Simulation summary

compound; space group; method; calculated energy band gap [eV]
monoclinic Cs₂Sr₃I₈; C2/m; HSE06; 5.02